{"compound": "CV2", "space_group": "#164", "system": "fluorine-for-carbon substitution (F_C), site fraction 1/9", "method": "r2SCAN", "density of states within about 0.4 eV of the Fermi level [states/eV per atom]": 0.617}
{"compound": "Gd2PtAl4Si2", "space_group": "#139", "method": "r2SCAN", "remark": "doubtful: it includes the strain energy of another functional's geometry", "formation energy [eV per atom]": -0.78}
{"compound": "MoWO5", "space_group": "#38", "method": "PBEsol", "lowest optical phonon at the zone centre (negative if imaginary) [cm⁻¹]": 88.31, "electron-phonon coupling constant λ": 0.260, "electrons' mean free path at 300 K [nm]": 12.11}
{"compound": "C10H13BiI2O2", "space_group": "#15", "method": "r²SCAN+rVV10", "electron effective mass [electron masses]": 6.30}
{"compound": "YMgAlSe4", "space_group": "#74", "system": "vacancy on the aluminum sublattice (V_Al), in the growth limit that most favours this defect", "method": "r²SCAN+rVV10 with HSE06 band edges", "remark": "further charges may be stable", "formation energy with Fermi level in mid gap [eV]": 2.40}
{"compound": "K3AlP2", "space_group": "#72", "method": "r²SCAN+SOC", "formation energy [eV per atom]": -0.64}
{"compound": "ZnGa3ON3", "space_group": "#1", "method": "r2SCAN", "bulk over shear modulus": 1.97, "longitudinal sound speed [km/s]": 7.10, "transverse sound speed [km/s]": 3.90, "mean sound speed [km/s]": 4.35, "Debye temperature [K]": 574, "minimum lattice thermal conductivity [W/(m K)]": 1.6}
{"compound": "SiSeS", "space_group": "#14", "system": "iron-for-silicon substitution (Fe_Si), in the growth limit that most favours this defect", "method": "r²SCAN+rVV10 with HSE06 band edges", "formation energy with Fermi level in mid gap [eV]": 0.80}
{"compound": "LuVO3 perovskite", "system": "5 GPa", "method": "PBEsol", "magnetic moment [μB per atom]": 0.40}
{"compound": "RbFeCr2O8", "space_group": "#62", "method": "r²SCAN+U shifted to the HSE06 gap", "refractive index at 589 nm (along a)": 2.24, "refractive index at 589 nm (along b)": 2.28, "refractive index at 589 nm (along c)": 2.26}
{"compound": "ScHfAu4", "space_group": "#123", "method": "r2SCAN", "remark": "metallic, and in good metals electrons carry most of the heat", "electronic thermal conductivity by Wiedemann Franz at 300 K [W/(m K)]": 42, "bulk over shear modulus": 2.54, "longitudinal sound speed [km/s]": 3.90, "transverse sound speed [km/s]": 1.98, "mean sound speed [km/s]": 2.22, "Debye temperature [K]": 251, "minimum lattice thermal conductivity [W/(m K)]": 0.63}
{"compound": "TiNiPdAu", "space_group": "#119", "method": "r2SCAN", "remark": "metallic, and in good metals electrons carry most of the heat", "electronic thermal conductivity by Wiedemann Franz at 300 K [W/(m K)]": 66, "bulk over shear modulus": 2.77, "longitudinal sound speed [km/s]": 4.91, "transverse sound speed [km/s]": 2.42, "mean sound speed [km/s]": 2.72, "Debye temperature [K]": 333, "minimum lattice thermal conductivity [W/(m K)]": 0.92}
{"compound": "PbSiGe6", "space_group": "#82", "system": "+2% equibiaxial strain in (001)", "method": "PBEsol", "lowest optical phonon at the zone centre (negative if imaginary) [cm⁻¹]": 55.81}
{"compound": "Pm-3m NdHg(110) on Pm-3m ScAl3(100)", "method": "r²SCAN+rVV10", "work of separation [J/m²]": 2.19, "shortest distance across [Å]": 2.76, "contact potential [eV]": -0.90}
{"compound": "BaNiTeO6", "space_group": "#149", "method": "r²SCAN+U shifted to the HSE06 gap", "onset of direct absorption at 1 per μm [eV]": 3.22, "calculated onset above band gap [eV]": 0.06, "onset of direct absorption at 10 per μm [eV]": 3.43, "direct absorption at 589 nm [per μm]": 0.00, "efficiency of an ideal solar cell 0.5 μm thick by direct absorption [%]": 2.7}
{"compound": "Rb2SrTc2O5F2", "space_group": "#139", "method": "r2SCAN", "density [g/cm³]": 5.46, "energy above competing phases [meV/atom]": 27, "cohesive energy [eV/atom]": 5.01}
{"compound": "GaV4S8", "space_group": "F-43m", "method": "r2SCAN", "electrons per atom (filled shells, Ga 4s)": 1.0, "band centre from the Fermi level (filled shells, Ga 4s) [eV]": -8.91, "electrons per atom (filled shells, Ga 4p)": 1.7, "electrons per atom (filled shells, V 3d)": 3.7, "band centre from the Fermi level (filled shells, V 3d) [eV]": -2.80, "electrons per atom (filled shells, S 3p)": 4.5}
{"compound": "Na3AsF6", "space_group": "P21/c", "method": "HSE06", "calculated band gap [eV]": 5.98}
{"compound": "Pb5ZrTi4O15", "space_group": "#35", "system": "electron self-trapping", "method": "r2SCAN", "trapping energy [eV]": 0.06, "level below conduction band [eV]": 0.47, "distortion energy [eV]": 0.41}
{"compound": "CdZnTe2", "space_group": "P-4m2", "method": "r2SCAN", "mean static permittivity": 10.5, "mean polar phonon [meV]": 23, "mean phonon [meV]": 14}
{"compound": "GaAl3N4", "space_group": "#8", "method": "r2SCAN", "mean linear thermal expansion (1300 K) [ppm/K]": 5.9}
{"compound": "Na2ZnSiO4", "space_group": "Pc", "method": "r²SCAN+rVV10", "magnetic moment [μB per atom]": 0.00}
{"compound": "AlB4P3As2", "space_group": "#160", "method": "GFN1-xTB (tight binding)", "remark": "without LO-TO splitting", "highest zone-center phonon [cm⁻¹]": 721}
{"compound": "LiNbO3-type LiUO3", "method": "r²SCAN+U", "mean Bader charge (Li) [e]": 0.90, "mean Bader charge (U) [e]": 2.87, "mean Bader charge (O) [e]": -1.26}